Crystal  Symmetry  Theory  Result  experiment
diyttrium carbide electride  -  r2SCAN+rVV10  net magnetization 0.1 μB/atom  -
(001)-oriented Lu₃Zr surface  I4/mmm, No. 139  PBE  surface energy 1.1 J m-2  -
CdCl2-type nickel diiodide  -  r2SCAN+rVV10  heat of formation -0.3 eV atom⁻¹  formation enthalpy -22.4 kcal/mol (298 K)
Li4NF  I41/a  HSE06  net magnetization 0.0 μB/atom  -